We ran r2SCAN on Mn2FeGe3 in Cmmm and found that its total magnetic moment per formula unit is 6.16 μB.

When LiMg3 in P6_3/mmc is calculated with r2SCAN, the total magnetic moment per formula unit is 0.00 μB.